Calculations on Zr2Ir3Al (space group P63/mmc) with r²SCAN yield a cell volume per atom of 16.5 Å3/atom.
With SCAN, we obtain for Ni2La2I (space group P-6m2) a cell volume per atom of 25.8 Å3/atom.
Calculations on Al4P3Sb (space group Amm2) with r²SCAN yield a cell volume per atom of 22.5 Å3/atom.
Calculations on AsS3 (space group C2) with r2SCAN+rVV10 yield a cell volume per atom of 27.1 Å3/atom.